Computed values

Q: What does r²SCAN give for Sc2Rh3Si in #194?
A: The unit cell volume (12 atoms) is 187.7 Å³.

Task: estimate the PBEsol result for La2Pd2Te in #127.
Answer: unit cell volume 239.6 Å³, number of atoms in the cell 10 and volume per atom 23.96 Å³

Task: estimate the PBEsol result for CdPbSSe in #160.
Answer: unit cell volume (hexagonal axes, 24 atoms) 738.8 Å³

Task: estimate the LDA result for copper monosulfide (CuS) in #131.
Answer: cell volume V 68.34 Å³, number of atoms in the cell 4 and volume per atom 17.09 Å³

Q: What does PBEsol give for NaHg2 in #191?
A: The unit-cell volume (Z = 1) is 70.40 Å³.

Task: estimate the HSE06 result for Fr3HF2 in #164.
Answer: volume of the conventional unit cell (6 atoms) 188.3 Å³

Task: estimate the r²SCAN result for hcp lead.
Answer: cell volume (2 atoms) 61.83 Å³

Task: estimate the LAK result for antifluorite sodium sulphide in #225.
Answer: unit cell volume 270.2 Å³ and number of formula units Z 4

Q: What does MACE-MPA-0 (machine-learned potential) give for MgHg5Se6 in R3?
A: The volume of the unit cell (hexagonal axes) is 1093 Å³ and the number of formula units Z is 3.

Q: What does PET-OMAD-S (machine-learned potential) give for ZrSiO4 in C2?
A: The conventional cell volume (Z = 4) is 558.6 Å³.

Task: estimate the HSE06 result for CaGaAlSe4 in #82.
Answer: volume of the unit cell 379.8 Å³ and number of formula units Z 2

Q: What does PET-OMat-S (machine-learned potential) give for RbKTe in #129?
A: The unit-cell volume is 274.7 Å³ and the number of formula units Z is 2.

Task: estimate the r²SCAN result for AgPbMgF7 in #74.
Answer: conventional cell volume (40 atoms) 645.6 Å³

Task: estimate the MACE-MPA-0 (machine-learned potential) result for Li2AuNbO4 in #187.
Answer: cell volume (Z = 1) 115.8 Å³

Task: estimate the LDA result for AgS2 in Pa-3.
Answer: unit cell volume (12 atoms) 219.9 Å³

Q: What does r²SCAN give for YbPtSi in #62?
A: The unit cell volume is 218.6 Å³ and the number of atoms in the cell is 12.

Q: What does rVV10 give for titanium tritelluride (TiTe3) in #11?
A: The conventional cell volume is 227.5 Å³ and the number of atoms in the cell is 8.

Task: estimate the HSE06 result for Cs2PbCl2At2 in #139.
Answer: unit cell volume 649.6 Å³ and number of atoms in the cell 14

Task: estimate the r²SCAN result for Sc3Co2Ga in P4/mmm.
Answer: unit cell volume 100.1 Å³, number of atoms in the cell 6 and volume per atom 16.69 Å³

Q: What does r²SCAN give for TlMo3Se3 in #176?
A: The unit cell volume is 325.1 Å³, the number of atoms in the cell is 14 and the volume per atom is 23.22 Å³.

Q: What does r²SCAN give for HgCd6Te7 in I-4m2?
A: The cell volume V is 990.2 Å³, the number of atoms in the cell is 28 and the volume per atom is 35.36 Å³.

Task: estimate the TM result for Co2Ga2Ge in P-3m1 (remark: doubtful: the cell isn't fully relaxed).
Answer: volume of the unit cell 65.90 Å³ and number of formula units Z 1

Q: What does r²SCAN give for Na5Li4Ca3O4 in #164?
A: The conventional cell volume is 307.8 Å³ and the number of atoms in the cell is 16.

Task: estimate the PBEsol result for TiGe2O6 in #5.
Answer: conventional cell volume 274.4 Å³ and number of atoms in the cell 18

Q: What does r2SCAN+rVV10 give for C15H5NO9Ru3S in #2?
A: The volume of the unit cell (68 atoms) is 963.6 Å³.

Task: estimate the PBE result for Heusler MnCo2Sb in #225.
Answer: volume of the unit cell (Z = 4) 217.7 Å³

Task: estimate the PBE result for Cu2InGaS4 in #82.
Answer: conventional cell volume 327.9 Å³ and number of formula units Z 2

Q: What does r2SCAN+rVV10 give for MoB2O6 in #8?
A: The unit-cell volume is 265.5 Å³, the number of atoms in the cell is 18 and the volume per atom is 14.75 Å³.

Task: estimate the PBE result for RbNaSe in #63.
Answer: unit cell volume 425.2 Å³ and number of atoms in the cell 12

Task: estimate the r2SCAN+D3(BJ)-ATM result for InAl2Sb3 in #1.
Answer: volume of the unit cell 370.4 Å³, number of atoms in the cell 12 and volume per atom 30.87 Å³

Task: estimate the PBE+D3(BJ) result for gallium(II) sulfide (GaS) in #166.
Answer: cell volume V (hexagonal axes) 258.1 Å³, number of formula units Z 6 and volume per atom 21.51 Å³

Q: What does r2SCAN+U give for V2Mo2O11 in #5?
A: The volume of the conventional unit cell is 403.5 Å³, the number of atoms in the cell is 30 and the volume per atom is 13.45 Å³.